- cubic K2LiHgF6 [Fm-3m, cubic]: DFT-LDA volume of the conventional unit cell 538.8 Å³, number of atoms in the cell 40
- CsGaGeSe3 [Cmcm]: r²SCAN+rVV10 volume of the unit cell 692.2 Å³, number of atoms in the cell 24
- tetragonal YInN2 [I41/amd, tetragonal]: r²SCAN cell volume (16 atoms) 219.7 Å³
- trigonal In6AsN5 [P31m, trigonal]: GGA-PBEsol unit-cell volume 205.2 Å³, number of formula units Z 1
- tetragonal La4SnSe2S [I4/mmm, tetragonal]: r²SCAN+D3(BJ) unit cell volume (16 atoms) 468.0 Å³
- tetragonal NaF5 [I41/amd, tetragonal]: SG4 cell volume (24 atoms) 332.6 Å³
- Cs6InGaSb4 [P21/m]: r²SCAN unit cell volume 1208 Å³, number of formula units Z 2, volume per atom 50.34 Å³
- SiGe [I-4m2]: Tersoff (force field) cell volume 425.5 Å³, number of formula units Z 10, volume per atom 21.27 Å³
- Y2CuS [Cmcm]: r²SCAN+rVV10 unit cell volume 341.1 Å³, number of formula units Z 4
- In3PAsSb [Cm]: r²SCAN volume of the unit cell 355.0 Å³, number of atoms in the cell 12, volume per atom 29.58 Å³
- trigonal Ba5Ni3Ga2O14 [P-3m1, trigonal]: r²SCAN+U unit-cell volume (24 atoms) 329.5 Å³
- BiSbSTe2 [R3m]: PET-MAD-S 1.6+D3(BJ) (machine-learned potential) volume of the conventional unit cell (hexagonal axes, 15 atoms) 458.6 Å³